Simulation summary

At the r2SCAN+rVV10 level, C₂₄H₂₆N₂O₁₄Zn₂ (space group #2) shows a bulk modulus of 26 GPa.